DFT results

LaHf2Ga2 [I4/mmm, No. 139] was studied in r2SCAN, where its volume of the conventional unit cell (10 atoms) equals 233.3 Å³.
Within SevenNet-l3i5 (machine-learned potential), MgHfIrRh [F-43m] is found to have a volume of the conventional unit cell of 260.1 Å³ and a number of formula units Z of 4.
Within PET-MAD-S 1.6+D3(BJ) (machine-learned potential), chalcopyrite AgGaSe2 is found to have a volume of the conventional unit cell of 390.5 Å³, a number of formula units Z of 4 and a volume per atom of 24.41 Å³.
Within PET-OMAD-S (machine-learned potential), ScWV4 [F-43m, No. 216] is found to have a volume of the conventional unit cell of 348.9 Å³, a number of atoms in the cell of 24 and a volume per atom of 14.54 Å³.
Within r2SCAN+rVV10, GaGe2AsH2Cl2 [P3m1] is found to have a volume of the conventional unit cell (Z = 1) of 173.2 Å³ and a volume per atom of 21.65 Å³.
Within HISS, Ga7P2As5 [R3m] is found to have a volume of the conventional unit cell (hexagonal axes) of 911.7 Å³ and a number of atoms in the cell of 42.
MoCu [P4/mmm, No. 123] was studied in PBEsol, where its volume of the conventional unit cell (2 atoms) equals 26.68 Å³.
Within r2SCAN+D3(BJ), WAsBr [P63mc] is found to have a volume of the conventional unit cell (Z = 2) of 124.8 Å³.
Within HSE06, Cs4CuAgAs2 [C2/m] is found to have a volume of the conventional unit cell of 586.6 Å³, a number of atoms in the cell of 16 and a volume per atom of 36.66 Å³.
Cu2AlBS4 [P1, No. 1] was studied in r2SCAN, where its volume of the conventional unit cell equals 261.2 Å³, its number of atoms in the cell equals 16 and its volume per atom equals 16.33 Å³.
Within PBE, Al3GaN4 [P6_3mc, No. 186] is found to have a volume of the conventional unit cell of 174.6 Å³ and a number of formula units Z of 2.
Y2O2Se [P-3m1, No. 164] was studied in optB86b-vdW, where its volume of the conventional unit cell equals 85.90 Å³, its number of formula units Z equals 1 and its volume per atom equals 17.18 Å³.
CaZnPt3O8 [R3m, No. 160] was studied in MACE-MPA-0 (machine-learned potential), where its volume of the conventional unit cell (hexagonal axes) equals 501.4 Å³ and its number of formula units Z equals 3.
Zr3TiSe8 [P-43m, No. 215] was studied in MACE-MPA-0 (machine-learned potential), where its volume of the conventional unit cell equals 285.9 Å³ and its number of atoms in the cell equals 12.
Within PBE, AgInF4 [I-4m2, No. 119] is found to have a volume of the conventional unit cell (Z = 2) of 229.4 Å³ and a volume per atom of 19.12 Å³.
ErNbC2 [R-3m, No. 166] was studied in SevenNet-0 (machine-learned potential), where its volume of the conventional unit cell (hexagonal axes) equals 159.7 Å³ and its number of atoms in the cell equals 12.